Simulation summary

- Mn5Ir4B24 (P2/m): r²SCAN unit cell volume 267.3 Å³, number of atoms in the cell 33
- Ga2Ir2La (No. 129): GGA-PBEsol unit cell volume (Z = 2) 185.5 Å³
- ZnSbAsO (No. 129): GGA-PBEsol unit cell volume (Z = 2) 133.6 Å³
- C16 FeZr2: r²SCAN unit cell volume 222.7 Å³, number of atoms in the cell 12
- V2Ta3CN4 (No. 156): r²SCAN unit cell volume (Z = 1) 100.7 Å³
- Rb3Ta3O12B2 (No. 189): r²SCAN unit cell volume (Z = 1) 267.6 Å³
- AuNa2 (No. 140): revPBE unit cell volume 323.2 Å³, number of formula units Z 4
- GaTiFe2 (No. 225): r²SCAN unit cell volume 211.8 Å³, number of formula units Z 4
- W6Al (No. 69): EAM (force field) unit cell volume (Z = 4) 453.9 Å³
- GaTlSSe (No. 187): rVV10 unit cell volume 217.3 Å³, number of atoms in the cell 8, volume per atom 27.16 Å³
- ZnSc2BaSe5 (No. 140): r²SCAN unit cell volume 841.6 Å³, number of formula units Z 4
- Ru2Nb (No. 227): GGA-PBEsol unit cell volume (Z = 8) 363.7 Å³
- Hg3MgTeSe3 (No. 8): GGA-PBEsol unit cell volume 475.8 Å³, number of formula units Z 2
- Sc2Co2Ca5O12 (No. 5): r2SCAN+U unit cell volume (42 atoms) 511.6 Å³
- VZrTe4 (No. 10): r2SCAN+rVV10 unit cell volume 169.1 Å³, number of atoms in the cell 6, volume per atom 28.19 Å³
- Sb2Se2Te (No. 166): PBE+D3 unit cell volume (hexagonal axes, 15 atoms) 435.0 Å³, volume per atom 29.00 Å³
- Mg2As2O7 (No. 5): r2SCAN+U unit cell volume (Z = 2) 259.8 Å³
- In2AuZr (No. 123): r²SCAN unit cell volume (Z = 1) 82.28 Å³
- NiW3Ti2 (No. 123): BEEF-vdW unit cell volume 92.28 Å³, number of formula units Z 1, volume per atom 15.38 Å³
- VCrO3 (No. 146): GGA-PBE unit cell volume (hexagonal axes, 30 atoms) 295.1 Å³
- Hg4SSeTe2 (Amm2): r2SCAN+SOC unit cell volume 498.9 Å³, number of atoms in the cell 16
- CuHoO2 (No. 14): r2SCANh unit cell volume 215.5 Å³, number of atoms in the cell 16, volume per atom 13.47 Å³
- NbYO4 (No. 4): GGA-PBEsol unit cell volume 141.0 Å³, number of atoms in the cell 12, volume per atom 11.75 Å³
- ZnLaO2 (No. 123): MACE-MPA-0 (machine-learned potential) unit cell volume 55.05 Å³, number of atoms in the cell 4, volume per atom 13.76 Å³